Simulation summary

| Crystal | Symmetry | Functional | Result |
|---|---|---|---|
| CsAgFeF₆ | Pnma | r2SCAN+U | largest spin magnetic moment in an atom-centered sphere 4.05 Bohr magnetons |
| ZrMnGe₂ | P4/nmm | r²SCAN | largest spin magnetic moment in an atom-centered sphere 3.52 Bohr magnetons |
| Li₂CaNpSe₄ | P2/m | r²SCAN | largest spin magnetic moment in an atom-centered sphere 3.06 Bohr magnetons |
| Ru₂O₅ | C2/c | r²SCAN | largest spin magnetic moment in an atom-centered sphere 0.96 Bohr magnetons; average spin splitting in the highest 1 eV of occupied states 0.087 eV; average spin splitting within 1 eV above the conduction band minimum 0.10 eV; max. current spin polarization P_max 32 %; E(best non-AM order) − E(best AM order) 1.4 meV per magnetic atom |
| CmPo₂O₅Br | I4/mmm | r²SCAN | largest spin magnetic moment in an atom-centered sphere 6.65 Bohr magnetons |